Q: What does r2SCAN+rVV10 give for TaO2(ClO2) (space group P1)?
A: The magnetization M is 0.00 μB per atom.

Q: What does DFT-r2SCAN give for BaNi5Si3 (space group Cmcm)?
A: The magnetization M is 0.00 μB per atom.

Task: estimate the DFT-r2SCAN result for RbPd4As2 (space group R-3m).
Answer: density ρ 7.50 g/cm^3, E_coh 3.67 eV/atom and DOS at the Fermi level 0.56 per eV per atom

Task: estimate the DFT-PBEsol result for WTiC2 (space group P-6m2) (with the lattice vectors of WMoC2).
Answer: mean density of states in a window of roughly ±0.2 eV centred on E_F 0.690 states/eV per atom, mean magnitude of the group velocity on the Fermi surface 2.754 10⁵ m/s, isotropically averaged Drude plasma energy 4.176 eV, free-carrier plasma energy in the ab plane 4.414 eV, c-axis Drude plasma frequency 3.654 eV and ⟨ρλ⟩ (orientational average) 9.956 10⁻¹⁶ Ω m²